Simulation summary

GeO4Ti (I-4m2) was studied in optB88-vdW, where its energy relative to the composition-weighted average of TiO2 and GeO2 in their I41/amd forms equals 12.77 meV per atom.